DFT results

With vdW-DF-cx, we obtain for hexagonal iron germanide (space group No. 191) a cell volume V (6 atoms) of 85.12 Å³.

With r2SCAN, we obtain for monoclinic PtSnOsTe₂S (space group No. 4) a cell volume V of 253.8 Å³ and a number of formula units Z of 2.

With r2SCAN, we obtain for trigonal RbTi₅N₆ (space group No. 164) a cell volume V (Z = 1) of 130.1 Å³ and a volume per atom of 10.84 Å³.

With SevenNet-0 (machine-learned potential), we obtain for hexagonal Sb₃Se₃O (space group No. 176) a cell volume V (Z = 2) of 372.7 Å³ and a volume per atom of 26.62 Å³.

Calculations on monoclinic Na₂CrH₂F₈ (space group No. 12) with r2SCAN+U yield a cell volume V (Z = 2) of 281.3 Å³ and a volume per atom of 10.82 Å³.

With r2SCAN+SOC, we obtain for tetragonal ordered In₀.₅Ga₀.₅Sb₀.₇₅As₀.₂₅ (space group No. 99) a cell volume V of 203.6 Å³, a number of atoms in the cell of 8 and a volume per atom of 25.46 Å³.

Calculations on trigonal ordered Ba₀.₅Sr₀.₅CaOTe (space group No. 156) with HSE06 yield a cell volume V (8 atoms) of 236.5 Å³ and a volume per atom of 29.56 Å³.

With PET-OMat-S (machine-learned potential), we obtain for tetragonal CaNiSiGe₂ (space group No. 107) a cell volume V (10 atoms) of 177.7 Å³.

With HSE06, we obtain for tetragonal Mg₂AuGaSe₄ (space group No. 121) a cell volume V of 405.7 Å³ and a number of formula units Z of 2.

Calculations on B3 beryllium telluride with PBEsol yield a cell volume V of 176.1 Å³ and a number of atoms in the cell of 8.

Calculations on orthorhombic ordered Ga₀.₂₅In₀.₇₅P₀.₂₅As₀.₇₅ (space group No. 25) with r2SCAN-L yield a cell volume V of 211.6 Å³ and a number of atoms in the cell of 8.

With r2SCAN+rVV10, we obtain for orthorhombic C₁₂H₁₇ClN₃O₆ (space group No. 43) a cell volume V of 2858 Å³ and a number of atoms in the cell of 312.